Computed values

At the DFT-r2SCAN level, silicon dissolved at low concentration in orthorhombic intermetallic ScPtZn [Cmcm] (remark: it replaces Zn) shows a heat of solution at saturation of 0.68 eV and a change of volume of -1.8 Å³ per solute atom.